With r2SCAN+rVV10, we obtain for amorphous Si36H35N29 at 2.274 g/cm³ (remark: a learned potential made the glass) a harmonic specific heat at 500 K of 1.18 J/(g K) and a harmonic specific heat at 600 K of 1.28 J/(g K).
Calculations on O on C's site next to S on C's site in 4H-SiC (space group P63mc) with r2SCAN yield a double donor level (2+/+) above E_v of 2.24 eV and a donor level (+/0) above E_v of 2.47 eV.